Simulation summary

We ran r2SCAN with HSE06 band edges on a native O interstitial in orthorhombic Al₂Mo₃O₁₂ (aluminum molybdenum oxide) (No. 60) and found that its unpaired electrons (charge +1) is 1, its unpaired electrons (charge 0) is 0.00, its unpaired electrons (charge -1) is 1 and its unpaired electrons (charge -2) is 0.00.

We ran r2SCAN+rVV10 with HSE06 band edges on S replacing As in hexagonal SrAs (strontium arsenide) (No. 189) (site 4h at 1/3 2/3 0.21) (remark: further charges may be stable) and found that its unpaired electrons (charge 0) is 1 and its unpaired electrons (charge -1) is 0.00.

When Be replacing B in rhombohedral Sr₆CaZrB₆O₁₈ (No. 148) is calculated with r2SCAN with HSE06 band edges, the unpaired electrons (charge +1) is 0.00, the unpaired electrons (charge 0) is 1 and the unpaired electrons (charge -1) is 0.00.

We ran r2SCAN+rVV10 with HSE06 band edges on Ba replacing Mo in 2H-MoS₂ (No. 194) (remark: further charges may be stable) and found that its unpaired electrons (charge +1) is 1 and its unpaired electrons (charge 0) is 0.00.

We ran r2SCAN with HSE06 band edges on Ti replacing Ta in orthorhombic TaCsB₂O₆ (No. 31) (remark: further charges may be stable) and found that its unpaired electrons (charge +1) is 0.00, its unpaired electrons (charge 0) is 1 and its unpaired electrons (charge -1) is 0.00.

We ran r2SCAN with HSE06 band edges on a vacant O site in monoclinic Mo₄Nd₂TlLiO₁₆ (No. 15) (site 8f at 0.23 0.16 0.87) and found that its unpaired electrons (charge +2) is 0.00, its unpaired electrons (charge +1) is 1, its unpaired electrons (charge 0) is 0.00 and its unpaired electrons (charge -1) is 1.

When Si on V's site in LaV3O9 (P21/m) (site 2e at 0.74 0.25 0.35) is calculated with r2SCAN with HSE06 band edges, the unpaired electrons (charge +1) is 0.00, the unpaired electrons (charge 0) is 1 and the unpaired electrons (charge -1) is 0.00.

When Ce replacing Mg in triclinic MgMoO₄·H₂O (No. 2) is calculated with r2SCAN with HSE06 band edges (remark: further charges may be stable), the unpaired electrons (charge +2) is 0.00, the unpaired electrons (charge +1) is 1, the unpaired electrons (charge 0) is 2 and the unpaired electrons (charge -1) is 3.

We ran r2SCAN+rVV10 with HSE06 band edges on As on Si's site in orthorhombic SiSe2 (Ibam) and found that its unpaired electrons (charge +1) is 0.00, its unpaired electrons (charge 0) is 1 and its unpaired electrons (charge -1) is 0.00.

When a vacant Te site in monoclinic Al₂Ag₂Te₃S (No. 5) (site 2a at 0 0.7 0) is calculated with r2SCAN+rVV10 with HSE06 band edges, the unpaired electrons (charge +2) is 0.00, the unpaired electrons (charge 0) is 0.00, the unpaired electrons (charge -1) is 1 and the unpaired electrons (charge -2) is 0.00.

We ran r2SCAN+rVV10 with HSE06 band edges on F replacing S in 3R-MoSeS and found that its unpaired electrons (charge +1) is 0.00, its unpaired electrons (charge 0) is 1 and its unpaired electrons (charge -1) is 0.00.

We ran r2SCAN with HSE06 band edges on S replacing O in strontianite (SrCO₃) (No. 62) (site 4c at 0.1 0.25 0.59) (remark: further charges may be stable) and found that its unpaired electrons (charge +1) is 1 and its unpaired electrons (charge 0) is 0.00.